Calculated properties

Formula & Space group & Method & Result \\
\hline
LaIn2PuTe4 & P2/m, No. 10 & r2SCAN+rVV10 & distance between the nearest plutonium and tellurium atoms 3.16 Å; distance between the nearest lanthanum and tellurium atoms 3.21 Å; distance between the nearest indium and tellurium atoms 3.37 Å \\
TlPt2S3 & P-3m1 & r²SCAN & modulus of rigidity (G) 21 GPa; Young's modulus (Y) 52 GPa \\